DFT results

With r2SCAN, we obtain for tetragonal Ti<sub>2</sub>MoTc<sub>3</sub> (P4/mmm) a width of hyperbolic range of 0.00 eV and a mean interband ε2 from 800 to 2500 nm of 35. Calculations on Ca3Mg7Cu2 (R-3m) with r2SCAN yield a width of hyperbolic range of 0.00 eV and a mean interband ε2 from 800 to 2500 nm of 35. Calculations on trigonal Ba<sub>2</sub>RhZn<sub>6</sub> (P-3m1) with r2SCAN yield a width of hyperbolic range of 0.00 eV and a mean interband ε2 from 800 to 2500 nm of 30. With r2SCAN, we obtain for tetragonal ordered Hf<sub>0.8</sub>Zr<sub>0.2</sub>Rh (P4/mmm) a width of hyperbolic range of 0.00 eV and a mean interband ε2 from 800 to 2500 nm of 31. Calculations on rhombohedral FePt<sub>2</sub>Ag (R-3m) with r2SCAN yield a width of hyperbolic range of 0.00 eV and a mean interband ε2 from 800 to 2500 nm of 31. Calculations on Ca2Ni3RuSi4 (P-4m2) with r2SCAN yield a width of hyperbolic range of 0.00 eV and a mean interband ε2 from 800 to 2500 nm of 36. Calculations on orthorhombic La<sub>2</sub>YAu (Imm2) with r2SCAN yield a width of hyperbolic range of 0.00 eV and a mean interband ε2 from 800 to 2500 nm of 43. Calculations on Zr2Zn3 (P4/mbm) with r2SCAN yield a width of hyperbolic range of 0.00 eV and a mean interband ε2 from 800 to 2500 nm of 42.